First-principles data

In4GeSe4 (Pa-3); r2SCAN+rVV10; band center ε_4p − E_VBM of occupied Ge states -1.92 eV; number of electrons in occupied 4p states per Se atom 4.5; band center ε_4p − E_VBM of occupied Se states -2.26 eV
TlV2S4 (Imm2); DFT-r2SCAN; band center ε_3p − E_VBM of occupied S states -3.57 eV
CuGaICl3 (P1); r2SCAN+rVV10; band center ε_5p − E_VBM of occupied I states -2.58 eV; number of electrons in occupied 3p states per Cl atom 5.4; band center ε_3p − E_VBM of occupied Cl states -3.92 eV
KTl2GaI4 (P2/m); r2SCAN+rVV10; band center ε_4s − E_VBM of occupied Ga states -3.61 eV; number of electrons in occupied 4p states per Ga atom 1.0; number of electrons in occupied 5p states per I atom 5.3; band center ε_5p − E_VBM of occupied I states -1.92 eV
K2UAs2Se6 (P-1); r2SCAN+rVV10; band center ε_4s − E_VBM of occupied As states -10.29 eV; number of electrons in occupied 4p states per As atom 2.7; number of electrons in occupied 4p states per Se atom 4.5; band center ε_4p − E_VBM of occupied Se states -2.29 eV
Rb2Yb2SbP (P4mm); r2SCAN+rVV10; band center ε_5s − E_VBM of occupied Sb states -9.29 eV; number of electrons in occupied 5p states per Sb atom 4.1; band center ε_5p − E_VBM of occupied Sb states -2.36 eV; number of electrons in occupied 3p states per P atom 4.1; band center ε_3p − E_VBM of occupied P states -2.63 eV
BiCdSe2I (C2/m); r2SCAN+rVV10; band center ε_4p − E_VBM of occupied Se states -2.08 eV; number of electrons in occupied 5p states per I atom 5.5; band center ε_5p − E_VBM of occupied I states -1.76 eV
PdSnS4 (P2/m); r2SCAN+rVV10; band center ε_3p − E_VBM of occupied S states -2.56 eV
CsTeS2 (P2/c); r2SCAN+rVV10; band center ε_3p − E_VBM of occupied S states -2.70 eV
Ba2NiNpS5 (Cmc2_1); r2SCAN+rVV10; band center ε_5f − E_VBM of occupied Np states -1.04 eV; number of electrons in occupied 3p states per S atom 4.9; band center ε_3p − E_VBM of occupied S states -2.39 eV
Tl2Sc2US6 (C2/m); r2SCAN+rVV10; band center ε_5f − E_VBM of occupied U states -0.72 eV; number of electrons in occupied 3p states per S atom 4.6; band center ε_3p − E_VBM of occupied S states -2.91 eV
RbPb2BiCl8 (P2/m); r2SCAN+rVV10; band center ε_6s − E_VBM of occupied Bi states -9.27 eV; number of electrons in occupied 6p states per Bi atom 1.8; number of electrons in occupied 3p states per Cl atom 5.5; band center ε_3p − E_VBM of occupied Cl states -1.90 eV